Calculated properties

CsPbCO3H (No. 187), at 4.5 GPa; PBEsol; theoretical energy band gap: 0.8 eV
LiSeAsS (No. 6); r2SCANh+SOC; theoretical energy band gap: 0.6 eV
C3H3N7O3 (No. 2), -1.6% biaxial strain in the (100) plane; CAM-B3LYP; theoretical energy band gap: 7.4 eV
NbFe6Al5 (Immm); HSE06; theoretical energy band gap: 0.0 eV
RhMgF6 (No. 149); HSE06; theoretical energy band gap: 2.2 eV
V2NbTaPbO11 (No. 160), +1% biaxial strain in the (0001) plane; HSE06; theoretical energy band gap: 3.8 eV
PdAg2F4 (No. 14); HSE06; theoretical energy band gap: 2.8 eV
CdMgSrH6 (No. 149); LDA+SOC; theoretical energy band gap: 1.6 eV
ReCd3Na3O8 (No. 166); HSE06; theoretical energy band gap: 2.8 eV
In2AgAsS2 (No. 119), at 2 GPa; evGW@r2SCAN; theoretical energy band gap: 0.8 eV
RuNiLa2O6 (No. 148); HSE06; theoretical energy band gap: 1.9 eV
NbTiSi4 (No. 12), (100) slab, 20.4 Å film; HSE06; theoretical energy band gap: 0.0 eV
Ca2Cr(PO4)2·2H2O (No. 2); HSE06; theoretical energy band gap: 4.4 eV
CrAsO4 (No. 63); HSE06; theoretical energy band gap: 4.0 eV
L21 AlCo2Ti; rVV10; theoretical energy band gap: 0.0 eV
C17H13BrN4O2S (No. 2); HSE06; theoretical energy band gap: 3.5 eV
ZnTe (P63mc), started as P63mc (form 2); PBE0@PBE; theoretical energy band gap: 2.8 eV [expt.: ZnTe (F-43m): band gap 2.26 eV (298 K)]
Sr2YVO6 (P21/c), at 8 GPa; GLLB-SC; theoretical energy band gap: 3.4 eV
Ca4DyO10B3 (No. 8); HSE06 (remark: 4f levels left out); theoretical energy band gap: 6.2 eV
VNb3B7 (No. 63); r2SCAN; theoretical energy band gap: 0.0 eV
Ti4FeZn (P4/mmm); HISS; theoretical energy band gap: 0.0 eV
Mo3Ti5 (No. 123); HSE06; theoretical energy band gap: 0.0 eV [expt.: Ti0.625Mo0.375 (alloy, bcc, Im-3m): band gap 0 eV (a metal, no gap)]
AlYSi (No. 63); HSE06; theoretical energy band gap: 0.0 eV
GaTe3Cl4 (P1); HSE06; theoretical energy band gap: 1.7 eV
Gd5Mo2O12 (P1); HSE06; theoretical energy band gap: 1.6 eV
ZrSi3C4 (Amm2); r2SCAN; theoretical energy band gap: 1.2 eV
Bi3Al4As (No. 215); HSE06; theoretical energy band gap: 0.6 eV
Mg7Se5Te2 (No. 160), +1% uniaxial strain along [11-20]; HSE06; theoretical energy band gap: 2.4 eV
GaFeCsF6 (No. 5); HSE06; theoretical energy band gap: 3.6 eV
C14H18F4I2N2S2 (P-1); HSE06; theoretical energy band gap: 4.2 eV
CaF2-type Al2Pt; SCAN; theoretical energy band gap: 0.0 eV [expt.: band gap 0 eV (a metal, no gap)]
C4H10N4O2 (No. 2), at 4 GPa; LDA; theoretical energy band gap: 4.6 eV